Calculated properties

According to r2SCAN+D4, CdSb2S4 (C2/m, No. 12) has a volume of 27.1 Å³/atom.